Calculated properties

Ba2ScPd4Sb3 in P-4m2; DFT-r2SCAN; E_form: -0.9 eV per atom
SrCaCoO₄ in P1̄; r2SCAN+U; E_form: -2.2 eV per atom